Simulation summary

c-BN, Be_B-S_N complex by r2SCAN → lowest energy found relative to the nearest-neighbour configuration for defects 2.99 Å apart in charge state 0 -0.01 eV
InP, C_P-Sn_In complex by r2SCAN → lowest energy found relative to the nearest-neighbour configuration for defects 4.9 Å apart in charge state 0 0.20 eV